Simulation summary

| crystal | space group | case | theory | remark | most negative thermodynamically stable charge state [e] |
|---|---|---|---|---|---|
| beta-gallium oxide | - | complex of an Al atom occupying a Ga lattice site and an O-site vacancy | hybrid DFT (HSE06) | shallow levels aren't counted | 0 |
| h-BN | P63/mmc | C on N's site next to a vacancy of B | hybrid DFT (HSE06) | C_N–v_B(-3) may not be converged; C_N–v_B can rearrange into a lower defect; shallow levels aren't counted | -3 |
| hafnon (hafnium silicate) | - | complex of a N atom occupying an O lattice site and interstitial H | hybrid DFT (HSE06) | N_O–H_i(-2) is lower with its parts further apart; shallow levels aren't counted | -2 |
| zinc-blende gallium phosphide | F-43m, No. 216 | complex of an O atom occupying a P lattice site and a S atom occupying a P lattice site | hybrid DFT (HSE06) | the host may rearrange around O_P–S_P(0); shallow levels aren't counted | 0 |
| zinc-blende indium phosphide | F-43m, No. 216 | In-site vacancy | hybrid DFT (HSE06) | v_In can rearrange into a lower defect; shallow levels aren't counted | -3 |
| zinc-blende ZnS | F-43m | Cl on S's site next to Cl on S's site | hybrid DFT (HSE06) | the host may rearrange around Cl_S–Cl_S(0); shallow levels aren't counted | 0 |
| ordered Hf0.5Zr0.5O2 | Pc, No. 7 | complex of a Ta atom occupying a Hf lattice site and a Hf-site vacancy, modeled as an ordered alloy | hybrid DFT (HSE06) | Ta_Hf–v_Hf(-5) may not be converged; shallow levels aren't counted | -5 |
| zinc-blende gallium arsenide | F-43m, No. 216 | complex of an In atom occupying a Ga lattice site and a Si atom occupying an As lattice site | hybrid DFT (HSE06) | shallow levels aren't counted | -1 |
| 4H-silicon carbide | - | complex of a P atom occupying a C lattice site and interstitial F | hybrid DFT (HSE06) | shallow levels aren't counted | 0 |
| cubic zinc telluride | - | complex of a N atom occupying a Te lattice site and a Te-site vacancy | hybrid DFT (HSE06) | the host may rearrange around N_Te–v_Te(-1); N_Te–v_Te can rearrange into a lower defect; shallow levels aren't counted | -1 |
| rutile titanium dioxide | - | Ti-site vacancy | hybrid DFT (HSE06) | sensitive to the host's soft mode; shallow levels aren't counted | -4 |
| monoclinic zirconia | P21/c, No. 14 | complex of a Ca atom occupying a Zr lattice site and a Sr atom occupying a Zr lattice site | hybrid DFT (HSE06) | shallow levels aren't counted | -4 |
| α-quartz silica | P3221, No. 154 | S atom occupying an O lattice site | hybrid DFT (HSE06) | shallow levels aren't counted | 0 |